{"formula": "CuMnF4", "sg": "Pc", "xc": "r2SCAN+U", "unit cell volume [Å³]": 146.3, "number of formula units Z": 2}
{"formula": "CoNbSi", "sg": "F-43m", "xc": "r2SCAN meta-GGA", "unit-cell volume [Å³]": 175.6, "number of atoms in the cell": 12}
{"formula": "Zr2PbSrO6", "sg": "Pmm2", "xc": "MACE-MPA-0 (machine-learned potential)", "unit cell volume [Å³]": 150.6, "number of atoms in the cell": 10}
{"formula": "Ti2CuN3", "sg": "R-3m", "xc": "r2SCAN meta-GGA", "unit cell volume (hexagonal axes, Z = 3) [Å³]": 194.6}